Within r2SCAN+rVV10 with HSE06 band edges, O replacing Se in GaSe (space group No. 12) (most favourable growth environment for this defect, position 4i, (x, y, z) = (0.34, 0, 0.32)) is found to have a defect formation energy at the valence band maximum (q = 0) of 0.93 eV, a defect formation energy at the valence band maximum (q = -1) of 3.60 eV and a defect formation energy at the valence band maximum (q = -2) of 5.20 eV.

C10H15Br2Cl3O (space group No. 4) was studied in r2SCAN+rVV10, where its B/G equals 2.47, its longitudinal sound velocity vL equals 3.08 km s⁻¹, its transverse acoustic velocity equals 1.58 km s⁻¹, its average speed of sound equals 1.77 km s⁻¹, its θ_Debye equals 233 K and its κph,min equals 0.68 W/(m·K).

Within r2SCAN+rVV10, magnesium diboride (10-11) covered by magnesium(10-10), lattice match 3 is found to have a work of separation per unit area of 1.62 J/m², a shortest interfacial contact distance of 2.34 Å and a contact potential across the interface of 0.0555 eV.

The (110) face of C15 HfFe2 (space group No. 227) (terminated by a half layer of Fe, with HfFe beneath) was studied in DFT (r2SCAN), where its E_vac − EF equals 4.0 eV.

ordered MgSe0.5S0.5 (space group No. 122) was studied in DFT (r2SCAN), where its Kurtz–Perry effective second-harmonic generation coefficient dKP equals 1.93 pm/V, its largest second-harmonic generation d coefficient for all-parallel polarisations equals 2.64 pm/V and its Miller's delta equals 0.070 pm/V.

Within DFT (r2SCAN), CaCd2P2 (space group No. 164) is found to have a P-site Vzz of -0.086 ×10²¹ V/m² and a ηQ(P) of 0.00.

zero-dimensional perovskite Cs4SnBr6 was studied in r2SCAN+rVV10, where its energy above the convex hull equals 0.0 meV per atom, its cohesive energy Ec equals 3.15 eV atom⁻¹, its D_calc equals 4.11 g/cm^3 and its formation energy E_f calculated with spin–orbit coupling (SOC) equals -1.737 eV atom⁻¹.

Within DFT (r2SCAN), Ta2WMo2Si3 (space group No. 72) is found to have a Bader volume averaged over Ta sites of 14.1 Å3, a Bader volume averaged over W sites of 15.7 Å3, a Bader volume averaged over Mo sites of 15.1 Å3 and a Bader volume averaged over Si sites of 15.0 Å3.

Within r2SCANh, LuSiO (space group R-3m) is found to have a V/N of 16 Å³ per atom.

cinnabar (HgS) (space group No. 154) (T/K = 300) was studied in r2SCAN+rVV10, where its κL,a equals 1.0 W/(m·K), its lattice thermal conductivity along the b axis equals 1.0 W/(m·K) and its κL,c equals 1.6 W/(m·K).

TiV3B4 (space group No. 25) was studied in DFT (r2SCAN), where its lightness (L*) equals 75, its CIELAB a* equals 3, its CIELAB b* equals 0.00 and its chroma (C*ab) equals 3.

Within HSE06+BSE, YbOCl (space group No. 166) (ε_[11-20] = -2%, uniaxial) is found to have an Eb^exc of the direct-exciton ground state of 0.907 eV, an excitation energy of the lowest-lying bright excitonic state of 5.819 eV and a n(589 nm) with excitonic effects of 1.984.